Calculated properties

Nb12IrIn3 [Pmmm] | r²SCAN | volume of the unit cell (16 atoms): 292.0 Å³
1T-CrTe$_{2}$ | rev-vdW-DF2 | unit cell volume (Z = 1): 75.60 Å³
NaMn3O6H2 [C2/m] | r²SCAN | unit-cell volume (24 atoms): 230.2 Å³
V5Fe [Cmmm] | r²SCAN | unit cell volume: 150.1 Å³ | number of formula units Z: 2 | volume per atom: 12.51 Å³
Sb2 Te3 [R$\bar{3}$m] | PET-OMAD-S+D3(BJ) (machine-learned potential) | cell volume V (hexagonal axes): 444.3 Å³ | number of atoms in the cell: 15
As2 Ga5 In3 P6 [R3m] | GGA-PBEsol | unit cell volume (hexagonal axes): 1089 Å³ | number of formula units Z: 3
Y2B [R-3m] | r²SCAN | cell volume (hexagonal axes): 239.8 Å³ | number of formula units Z: 3
Cu4 Ni1 [C2/m] | DFT-LDA | unit cell volume (Z = 2): 106.1 Å³
Cr1 Ga4 N4 V7 [P6$_{3}$mc] | r²SCAN | volume of the conventional unit cell: 371.8 Å³ | number of atoms in the cell: 32
L12 ScRh$_{3}$ | GGA-PBEsol | volume of the unit cell: 58.02 Å³ | number of atoms in the cell: 4
C8 Ti7 W1 [P4$_{3}$32] | r²SCAN | unit cell volume: 647.7 Å³ | number of atoms in the cell: 64 | volume per atom: 10.12 Å³
Hf1 N6 Ti5 [P$\bar{6}$m2] | GGA-PBEsol | cell volume V (12 atoms): 116.5 Å³